crystal; space group; case; theory; remark; result
Mg-Pd-Cu-Zn compound MgPdCuZn; No. 216; -; r2SCAN; -; "G 30.4 GPa; modulus of elasticity 83.7 GPa; negative ratio of transverse to axial strain 0.38; ρ_calc 7.58 g/cc; bulk modulus 115 GPa; universal anisotropic index 9.5"
rutile TiO2; No. 136; interstitial Br diffusion, charge state -1; r2SCAN; "In r2SCAN another form that isn't compact lies up to 0.2 eV below the one that the barrier counts from; The lowest form's or the saddle's largest moves, in the smaller cell and then in HSE06, add up to over 0.8 Å, so HSE06's value is less sure"; 3D migration barrier 1.37 eV
Nb-Mo-Al compound Nb14MoAl; No. 123; -; r2SCAN; -; "interband imaginary permittivity ε″ at 0.5 eV 110; interband imaginary permittivity ε″ at 0.75 eV 80; interband imaginary permittivity ε″ at 1 eV 52; interband imaginary permittivity ε″ at 1.25 eV 42; interband imaginary permittivity ε″ at 1.5 eV 32; interband imaginary permittivity ε″ at 2 eV 20"
Ba-Pd-Ag compound BaPd2Ag4; No. 139; (100)-oriented surface, 7.0 Å film; LDA; -; DOS near EF (about ±0.2 eV) 0.230 states/eV per atom